DFT results

We ran HSE06 on Ba6RhAs2I3 (space group #12) and found that its calculated least direct gap is 1.97 eV, its calculated band gap with spin-orbit coupling is 1.94 eV and its calculated least direct gap with spin-orbit coupling is 1.96 eV.

We ran r2SCAN on Zr3Ni3As4 (space group #220) and found that its calculated least direct gap is 1.08 eV.

We ran HSE06 on C18H20N4NiO6 (space group #2) and found that its calculated least direct gap is 4.51 eV.

We ran HSE06 on SrGeTeO6 (space group #149) and found that its calculated least direct gap is 5.38 eV.